Simulation summary

Calculations on SrPd$_3$Al$_2$ [P6/mmm] with r2SCAN yield a quadrupole coupling size (Pd) of 103 MHz, a highest NQR line (Pd) of 30.5 MHz, a field gradient Vzz (Al) of -2.40 ×10²¹ V/m², a field gradient's asymmetry (Al) of 0.00, a quadrupole coupling size (Al) of 8.50 MHz and a highest NQR line (Al) of 2.55 MHz.